First-principles data

Calculations on the rubidium vanadium sulfide RbV<sub>5</sub>S<sub>8</sub> [#8] with r²SCAN yield an energy above the convex hull of 0.0 meV per atom, a cohesive energy of 4.71 eV/atom and a density ρ of 3.81 g cm⁻³.